As2Se2S (No. 12), at 300 K by r2SCAN+rVV10 -> lattice thermal conductivity (a) 0.62 W/(m K), lattice thermal conductivity (b) 2.7 W/(m K), lattice thermal conductivity (c) 0.80 W/(m K)
AgYBaTe2S (No. 63), at 600 K by r2SCAN+rVV10 -> lattice thermal conductivity (a) 1.2 W/(m K), lattice thermal conductivity (b) 0.78 W/(m K), lattice thermal conductivity (c) 0.94 W/(m K)
Ba3ZnTiWO9 (P63mc), at 300 K by r²SCAN -> lattice thermal conductivity 2.3 W/(m K), isotopically pure lattice thermal conductivity 2.3 W/(m K), lattice thermal conductivity in 100 nm grains 2.0 W/(m K), lattice thermal diffusivity 0.96 mm²/s, isochoric heat capacity 2.42 MJ/(m³ K), heat capacity weighted anharmonic linewidth percent of frequency 3.0
WSrN3 (No. 1), at 300 K by r²SCAN -> lattice thermal conductivity 6.9 W/(m K), isotopically pure lattice thermal conductivity 7.0 W/(m K), lattice thermal conductivity in 100 nm grains 4.7 W/(m K), lattice thermal diffusivity 3.2 mm²/s, isochoric heat capacity 2.15 MJ/(m³ K), heat capacity weighted anharmonic linewidth percent of frequency 1.4
MoO5P (No. 85), at 600 K by r2SCAN+U+rVV10 -> lattice thermal conductivity 5.3 W/(m K), isotopically pure lattice thermal conductivity 5.3 W/(m K), lattice thermal conductivity in 100 nm grains 4.0 W/(m K), lattice thermal diffusivity 1.7 mm²/s, isochoric heat capacity 3.14 MJ/(m³ K), heat capacity weighted anharmonic linewidth percent of frequency 2.3
AlScZnS4 (No. 74), at 600 K by r²SCAN -> lattice thermal conductivity (a) 3.7 W/(m K), lattice thermal conductivity (b) 3.8 W/(m K), lattice thermal conductivity (c) 3.7 W/(m K)
B8O (No. 6), at 600 K by r²SCAN -> lattice thermal conductivity 38 W/(m K), isotopically pure lattice thermal conductivity 40 W/(m K), lattice thermal conductivity in 100 nm grains 19 W/(m K), lattice thermal diffusivity 8.8 mm²/s, isochoric heat capacity 4.30 MJ/(m³ K), heat capacity weighted anharmonic linewidth percent of frequency 0.45
Zn3Se2S (No. 9), at 300 K by r²SCAN -> lattice thermal conductivity 15 W/(m K), isotopically pure lattice thermal conductivity 15 W/(m K), lattice thermal conductivity in 100 nm grains 5.7 W/(m K), lattice thermal diffusivity 8.2 mm²/s, isochoric heat capacity 1.79 MJ/(m³ K), heat capacity weighted anharmonic linewidth percent of frequency 1.2